Simulation summary

r2SCAN run on CuMnAs2O7 in C2 finished: magnetic moment = 0.00 μB per formula unit
optB88-vdW run on CoPS3 in C2/m (remark: in its own antiferromagnetic order) finished: total magnetic moment = 0.00 μB/formula unit
vdW-DF3-opt2 run on GeW18S35 in P3m1 finished: total magnetic moment per formula unit = 0.00 μB
r2SCAN run on Zn2Fe2OTe3 in P-4m2 finished: magnetic moment = 0.00 μB/formula unit
r²SCAN+rVV10 run on SrSiN2 in I-42d finished: magnetic moment = 0.00 μB/formula unit
r2SCAN run on CdTi2O5 in Cmcm finished: magnetic moment = 0.00 μB per formula unit
r²SCAN+rVV10 run on RbAg2NbS4 in C2/m finished: magnetic moment per formula unit = 0.00 μB
WC run on RhCo2Ni in P4/mmm (remark: another spin order may be lower) finished: net moment per formula unit = 4.81 μB
TM run on Co3IrNi2 in P2/m (remark: another spin order may be lower) finished: magnetic moment = 6.73 μB per formula unit
r2SCAN run on LiAg2F6 in P321 finished: total spin moment per formula unit = 0.00 μB
r2SCAN run on tetragonal SiS2 in I-42d finished: total magnetic moment per formula unit = 0.00 μB
r2SCAN run on TaFe in R-3m finished: total spin moment = 0.00 μB/formula unit
r²SCAN+rVV10 run on Y2C electride in R-3m finished: total spin moment = 0.29 μB/formula unit
r2SCAN run on In6HfS8 in Fm-3m finished: net moment = 0.00 μB/formula unit
r²SCAN+rVV10 run on CuScTe2 in P3m1 finished: net moment m per formula unit = 0.00 μ_B
r2SCAN run on Cr2GaGe in P4/nmm finished: net magnetic moment = 0.3 μB per formula unit
HSE06 run on ZnGeAsP in P2 finished: net moment per formula unit = 0.00 μB
r2SCAN run on LaScIn in P4/nmm finished: total magnetic moment per formula unit = 0.00 μB
r2SCAN run on MnPd2Sn3 in P-4m2 finished: total magnetic moment = 4.37 μB per formula unit
r2SCAN run on Ca7YPd8 in Pm-3m finished: magnetic moment per formula unit = 0.00 μB
LDA run on LaCrO3 in P6_3/mmc (remark: another spin order may be lower) finished: net magnetic moment = 3.0 μB per formula unit
r²SCAN+U run on LiMn2FeO6 in C2/m (remark: the magnetic order is undecided) finished: net moment m per formula unit = 1.0 μ_B
HSE06 run on RaTiO3 in P6_3/mmc finished: magnetic moment = 0.00 μB per formula unit
r²SCAN+rVV10 run on FeGa3 in P4_2/mnm finished: net moment m per formula unit = 0.00 μ_B